With r2SCANh, we obtain for tetragonal Ba2 In1 K1 O4 [I-42m] a unit cell volume of 287.4 Å³ and a number of formula units Z of 2. With r2SCAN, we obtain for rhombohedral Al1 La1 O6 Sc1 Y1 [R3] a unit cell volume (hexagonal axes) of 353.2 Å³, a number of atoms in the cell of 30 and a volume per atom of 11.77 Å³. Calculations on tetragonal Pt1 Ru1 [P4/nmm] with r2SCAN yield a unit cell volume (Z = 2) of 57.54 Å³. Calculations on rhombohedral Pd1 Sr2 Zn1 [R3m] with r2SCAN+rVV10 yield a unit cell volume (hexagonal axes) of 392.8 Å³ and a number of atoms in the cell of 12. With PBEsol, we obtain for monoclinic N8 Si5 Ti1 [Pm] a unit cell volume of 153.9 Å³, a number of formula units Z of 1 and a volume per atom of 11.00 Å³. With r2SCAN, we obtain for Ti2Co2Pt [P4/mbm] a unit cell volume of 134.4 Å³ and a number of atoms in the cell of 10. Calculations on tetragonal Mo1 O9 Re2 [P4/mmm] with MACE-MPA-0 (machine-learned potential) yield a unit cell volume of 166.1 Å³, a number of atoms in the cell of 12 and a volume per atom of 13.84 Å³. With SOGGA, we obtain for cubic Co1 Mn2 Zn1 [F-43m] (remark: not the ground state) a unit cell volume of 188.3 Å³ and a number of formula units Z of 4. With r2SCAN, we obtain for monoclinic As2 Ba1 Ge1 O8 [C2/m] a unit cell volume (24 atoms) of 336.7 Å³. Calculations on monoclinic Sb2 Se5 Sn2 [Cm] with B3LYP yield a unit cell volume (Z = 2) of 605.3 Å³. With r2SCAN, we obtain for orthorhombic B4 Mn2 Nb1 [Immm] a unit cell volume (14 atoms) of 124.0 Å³. With r2SCAN, we obtain for IrPd5Si3 [I-4m2] a unit cell volume (18 atoms) of 272.5 Å³.